Computed values

[r²SCAN] K2TiBr4I2 [C2/m]: cell volume (Z = 2) = 628.3 Å³